Calculations on AlNbSe₄Br₄ (P1̄, triclinic) with r2SCAN+rVV10 yield an E_form of -0.9 eV per atom.
With DFT (r2SCAN), we obtain for Mn4NiRh2Pd (P4/mmm) an average volume per atom of 14 Å3/atom.
With DFT (r2SCAN), we obtain for CmHfTaO₆ (P1̄, triclinic) an average volume per atom of 13 Å3/atom.
Calculations on sodium pyrosilicate (P1, triclinic) with DFT (r2SCAN) yield an average volume per atom of 13 Å3/atom.
With DFT-PBEsol, we obtain for Mg₂PdH₂ (I4/mmm, tetragonal) a calculated band gap E_g of 0.0 eV.
With PBE+D3(BJ), we obtain for a (001)-oriented KSbO₂ surface (C2/c, monoclinic) (9.2 Å thick film) a surface electron affinity χ of 2.4 eV.
Calculations on Mg₂PdGa (F4̄3m, cubic) with r2SCAN, from the optical spectrum yield a plasma frequency of the Drude term of 6.94 eV.
With r2SCAN, for the best-conducting or the mean polarisation, we obtain for LiNb2O5 (Cmcm) a lowest plasmon energy ħω_p (highest-conductivity or averaged polarization) of 2.17 eV.
Calculations on KAgO (I4/mmm, tetragonal) with DFT (r2SCAN) (remark: without LO-TO splitting) yield a top zone-centre optical mode of 502 1/cm.
With PBEsol+DMFT at 1200 K, paramagnetic, we obtain for Na2MnRuO4 (C2/m) (double counting: following, kelvin: 1200) an energy gap from paramagnetic DMFT of 0.4 eV, a DMFT long-time local moment along one axis in the paramagnetic state, maximum over sites of 4.8 Bohr magnetons and a largest instantaneous local magnetic moment along one axis from DMFT of 4.81 Bohr magnetons.
In the lab, Ga2S3 (Cc) shows a cohesive energy of 3.92 eV per atom (heats of formation). In the lab, Ga2S3 (α) shows a density of 3.65 g/cm³. Calculations on gallium(III) sulfide (Cmc2₁, orthorhombic) with DFT (r2SCAN) yield a density of 3.77 g/cm3 and a cohesive energy E_c of 3.65 eV per atom.
Calculations on RuAl₂ (I4/mmm, tetragonal) with DFT (r2SCAN) yield an E_form of -0.8 eV per atom.